First-principles data

monoclinic KZnO2Cl3 in P21/c by r²SCAN+rVV10 => number of 3p electrons per potassium atom in filled states 6.0, VBM-referenced center of mass of the occupied K 3p partial DOS -11.24 eV, number of 3d electrons per zinc atom in filled states 10, VBM-referenced center of mass of the occupied Zn 3d partial DOS -4.89 eV, number of 3p electrons per chlorine atom in filled states 5.7, VBM-referenced center of mass of the occupied Cl 3p partial DOS -1.23 eV
BaIr2In9 in P6/mmm by r2SCAN => number of 5p electrons per barium atom in filled states 6.0, DOS-weighted average of E − E$_{F}$ over occupied Ba 5p states -14.86 eV, number of 5d electrons per iridium atom in filled states 8.1, DOS-weighted average of E − E$_{F}$ over occupied Ir 5d states -3.12 eV, number of 5s electrons per indium atom in filled states 1.1, DOS-weighted average of E − E$_{F}$ over occupied In 5s states -5.90 eV
Y2NbPt4Ge3 in P-4m2 by r2SCAN => number of 4s electrons per germanium atom in filled states 1.4, DOS-weighted average of E − E$_{F}$ over occupied Ge 4s states -9.64 eV, number of 4p electrons per germanium atom in filled states 3.0, DOS-weighted average of E − E$_{F}$ over occupied Ge 4p states -3.99 eV
Ca$_{8}$Au$_{2}$Sn in C2/m by r2SCAN => number of 5d electrons per gold atom in filled states 9.8, DOS-weighted average of E − E$_{F}$ over occupied Au 5d states -4.90 eV, number of 5s electrons per tin atom in filled states 1.8, DOS-weighted average of E − E$_{F}$ over occupied Sn 5s states -7.09 eV, number of 5p electrons per tin atom in filled states 4.4, DOS-weighted average of E − E$_{F}$ over occupied Sn 5p states -1.75 eV
FrCuF$_{5}$ in Immm by r2SCAN => number of 3d electrons per copper atom in filled states 8.6, VBM-referenced center of mass of the occupied Cu 3d partial DOS -3.98 eV, number of 2p electrons per fluorine atom in filled states 5.5, VBM-referenced center of mass of the occupied F 2p partial DOS -1.75 eV
LuTiGe in P4/nmm by r2SCAN => number of 4s electrons per germanium atom in filled states 1.3, DOS-weighted average of E − E$_{F}$ over occupied Ge 4s states -8.88 eV, number of 4p electrons per germanium atom in filled states 3.3, DOS-weighted average of E − E$_{F}$ over occupied Ge 4p states -2.65 eV
BaSrMgTeO$_{6}$ in F$\bar{4}$3m by r2SCAN => number of 2p electrons per oxygen atom in filled states 5.3, VBM-referenced center of mass of the occupied O 2p partial DOS -2.05 eV
Sc$_{2}$Pd$_{4}$ZnSn in R$\bar{3}$m by r2SCAN => number of 5s electrons per tin atom in filled states 1.4, DOS-weighted average of E − E$_{F}$ over occupied Sn 5s states -8.08 eV, number of 5p electrons per tin atom in filled states 3.2, DOS-weighted average of E − E$_{F}$ over occupied Sn 5p states -3.27 eV
La$_{5}$Cu$_{2}$Au in I4/mcm by r2SCAN => number of 5d electrons per lanthanum atom in filled states 2.3, DOS-weighted average of E − E$_{F}$ over occupied La 5d states -1.41 eV, number of 4f electrons per lanthanum atom in filled states 0.1, DOS-weighted average of E − E$_{F}$ over occupied La 4f states -1.25 eV, number of 3d electrons per copper atom in filled states 9.7, DOS-weighted average of E − E$_{F}$ over occupied Cu 3d states -3.16 eV
Ca$_{2}$Ni$_{3}$Sn in R$\bar{3}$m by r2SCAN => number of 3d electrons per nickel atom in filled states 9.0, DOS-weighted average of E − E$_{F}$ over occupied Ni 3d states -1.60 eV, number of 5s electrons per tin atom in filled states 1.5, DOS-weighted average of E − E$_{F}$ over occupied Sn 5s states -8.25 eV, number of 5p electrons per tin atom in filled states 3.6, DOS-weighted average of E − E$_{F}$ over occupied Sn 5p states -3.31 eV
nevskite (BiSe) in P-3m1 by r²SCAN+rVV10 => number of 6s electrons per bismuth atom in filled states 1.9, DOS-weighted average of E − E$_{F}$ over occupied Bi 6s states -11.08 eV, number of 6p electrons per bismuth atom in filled states 2.6, number of 4p electrons per selenium atom in filled states 4.5, DOS-weighted average of E − E$_{F}$ over occupied Se 4p states -3.39 eV
LaY$_{5}$Au$_{4}$ in P4/mmm by r2SCAN => number of 5d electrons per lanthanum atom in filled states 2.5, DOS-weighted average of E − E$_{F}$ over occupied La 5d states -0.83 eV, number of 4f electrons per lanthanum atom in filled states 0.1, DOS-weighted average of E − E$_{F}$ over occupied La 4f states -0.46 eV, number of 4d electrons per yttrium atom in filled states 2.1, DOS-weighted average of E − E$_{F}$ over occupied Y 4d states -2.28 eV
Sr$_{2}$PbHfO$_{6}$ in P2$_{1}$/c by r2SCAN => number of 2p electrons per oxygen atom in filled states 5.1, VBM-referenced center of mass of the occupied O 2p partial DOS -1.45 eV
RbCH4 in Pnma by r²SCAN+rVV10 => number of 4p electrons per rubidium atom in filled states 6.0, DOS-weighted average of E − E$_{F}$ over occupied Rb 4p states -13.76 eV, number of 2p electrons per carbon atom in filled states 3.6, DOS-weighted average of E − E$_{F}$ over occupied C 2p states -8.16 eV, number of 1s electrons per hydrogen atom in filled states 0.6, DOS-weighted average of E − E$_{F}$ over occupied H 1s states -8.15 eV
trigonal zirconium(IV) molybdate in P$\bar{3}$1c by r²SCAN+rVV10 => number of 4d electrons per zirconium atom in filled states 1.6, VBM-referenced center of mass of the occupied Zr 4d partial DOS -3.10 eV, number of 4d electrons per molybdenum atom in filled states 3.4, VBM-referenced center of mass of the occupied Mo 4d partial DOS -3.59 eV, number of 2p electrons per oxygen atom in filled states 4.7, VBM-referenced center of mass of the occupied O 2p partial DOS -1.90 eV
Y$_{2}$Pt$_{4}$ZnSn$_{3}$ in P$\bar{4}$m2 by r2SCAN => number of 4d electrons per yttrium atom in filled states 2.0, DOS-weighted average of E − E$_{F}$ over occupied Y 4d states -2.44 eV, number of 5d electrons per platinum atom in filled states 9.1, DOS-weighted average of E − E$_{F}$ over occupied Pt 5d states -3.63 eV, number of 3d electrons per zinc atom in filled states 10, DOS-weighted average of E − E$_{F}$ over occupied Zn 3d states -7.30 eV
ScGa in Pm-3m by r2SCAN => number of 3d electrons per scandium atom in filled states 1.9, DOS-weighted average of E − E$_{F}$ over occupied Sc 3d states -2.06 eV, number of 4s electrons per gallium atom in filled states 1.2, DOS-weighted average of E − E$_{F}$ over occupied Ga 4s states -6.85 eV, number of 4p electrons per gallium atom in filled states 2.4, DOS-weighted average of E − E$_{F}$ over occupied Ga 4p states -2.81 eV
La6RhZn5 in Immm by r2SCAN => number of 5d electrons per lanthanum atom in filled states 2.5, DOS-weighted average of E − E$_{F}$ over occupied La 5d states -1.74 eV, number of 4f electrons per lanthanum atom in filled states 0.2, DOS-weighted average of E − E$_{F}$ over occupied La 4f states -1.15 eV, number of 4d electrons per rhodium atom in filled states 8.3, DOS-weighted average of E − E$_{F}$ over occupied Rh 4d states -2.39 eV
K$_{2}$In$_{2}$RuO$_{6}$ in C2/m by r2SCAN => number of 3p electrons per potassium atom in filled states 5.9, VBM-referenced center of mass of the occupied K 3p partial DOS -13.84 eV, number of 5s electrons per indium atom in filled states 0.6, VBM-referenced center of mass of the occupied In 5s partial DOS -5.86 eV, number of 5p electrons per indium atom in filled states 0.7, VBM-referenced center of mass of the occupied In 5p partial DOS -4.61 eV
Gd$_{2}$YMg$_{3}$Pd$_{2}$Au in Amm2 by r2SCAN => number of 5d electrons per gadolinium atom in filled states 2.3, DOS-weighted average of E − E$_{F}$ over occupied Gd 5d states -1.96 eV, number of 4f electrons per gadolinium atom in filled states 7.0, DOS-weighted average of E − E$_{F}$ over occupied Gd 4f states -5.61 eV, number of 4d electrons per yttrium atom in filled states 2.2, DOS-weighted average of E − E$_{F}$ over occupied Y 4d states -1.95 eV
Ag$_{2}$Mn$_{3}$V$_{3}$O$_{12}$ in C2/c by r²SCAN+U => number of 4d electrons per silver atom in filled states 9.9, VBM-referenced center of mass of the occupied Ag 4d partial DOS -2.25 eV, number of 3d electrons per manganese atom in filled states 5.0, VBM-referenced center of mass of the occupied Mn 3d partial DOS -3.27 eV, number of 3d electrons per vanadium atom in filled states 2.9, VBM-referenced center of mass of the occupied V 3d partial DOS -4.72 eV
NaSeO$_{2}$ in P2/c by r²SCAN+rVV10 => number of 4p electrons per selenium atom in filled states 2.6, VBM-referenced center of mass of the occupied Se 4p partial DOS -4.81 eV, number of 2p electrons per oxygen atom in filled states 4.9, VBM-referenced center of mass of the occupied O 2p partial DOS -3.25 eV
Sr7Ge3 in P63mc by r2SCAN => number of 4s electrons per germanium atom in filled states 1.8, VBM-referenced center of mass of the occupied Ge 4s partial DOS -7.26 eV, number of 4p electrons per germanium atom in filled states 4.4, VBM-referenced center of mass of the occupied Ge 4p partial DOS -0.91 eV
TlCuPu$_{2}$Se$_{4}$ in Cmcm by r²SCAN+rVV10 => number of 6s electrons per thallium atom in filled states 1.9, VBM-referenced center of mass of the occupied Tl 6s partial DOS -4.91 eV, number of 6p electrons per thallium atom in filled states 0.9, number of 3d electrons per copper atom in filled states 9.7, VBM-referenced center of mass of the occupied Cu 3d partial DOS -2.33 eV, number of 6d electrons per plutonium atom in filled states 2.1
K$_{3}$InBr$_{6}$ in P2$_{1}$/c by r²SCAN+rVV10 => number of 3p electrons per potassium atom in filled states 6.0, VBM-referenced center of mass of the occupied K 3p partial DOS -11.67 eV, number of 5s electrons per indium atom in filled states 0.9, VBM-referenced center of mass of the occupied In 5s partial DOS -5.22 eV, number of 5p electrons per indium atom in filled states 1.5, number of 4p electrons per bromine atom in filled states 5.6
YFe$_{2}$Ga$_{3}$ in Cmcm by r2SCAN => number of 4p electrons per gallium atom in filled states 2.4, DOS-weighted average of E − E$_{F}$ over occupied Ga 4p states -3.48 eV
LaMnCuSi$_{2}$ in I$\bar{4}$m2 by r2SCAN => number of 3d electrons per copper atom in filled states 9.7, DOS-weighted average of E − E$_{F}$ over occupied Cu 3d states -3.54 eV, number of 3p electrons per silicon atom in filled states 3.2, DOS-weighted average of E − E$_{F}$ over occupied Si 3p states -3.15 eV
CoC$_{2}$O$_{4}$·4H$_{2}$O in P$\bar{1}$ by r²SCAN+U+rVV10 => number of 2p electrons per oxygen atom in filled states 4.9, VBM-referenced center of mass of the occupied O 2p partial DOS -4.15 eV
Rb$_{2}$CeBr$_{4}$Cl$_{2}$ in C2/m by r²SCAN+rVV10 => number of 4p electrons per rubidium atom in filled states 6.0, VBM-referenced center of mass of the occupied Rb 4p partial DOS -9.11 eV, number of 5d electrons per cerium atom in filled states 2.1, number of 4f electrons per cerium atom in filled states 1.0, VBM-referenced center of mass of the occupied Ce 4f partial DOS -0.78 eV, number of 4p electrons per bromine atom in filled states 5.4
K$_{2}$AgPuCl$_{6}$ in P2$_{1}$/c by r²SCAN+U => number of 3p electrons per potassium atom in filled states 6.0, VBM-referenced center of mass of the occupied K 3p partial DOS -12.84 eV, number of 4d electrons per silver atom in filled states 9.9, VBM-referenced center of mass of the occupied Ag 4d partial DOS -1.99 eV, number of 6d electrons per plutonium atom in filled states 1.8, number of 5f electrons per plutonium atom in filled states 5.2
Heusler Co$_{2}$NbGa by r2SCAN => number of 3d electrons per cobalt atom in filled states 7.8, DOS-weighted average of E − E$_{F}$ over occupied Co 3d states -2.16 eV, number of 4d electrons per niobium atom in filled states 4.3, DOS-weighted average of E − E$_{F}$ over occupied Nb 4d states -3.05 eV, number of 4s electrons per gallium atom in filled states 1.1, DOS-weighted average of E − E$_{F}$ over occupied Ga 4s states -7.78 eV
AuSn$_{2}$P in R3m by r2SCAN => number of 3p electrons per phosphorus atom in filled states 3.6, DOS-weighted average of E − E$_{F}$ over occupied P 3p states -3.54 eV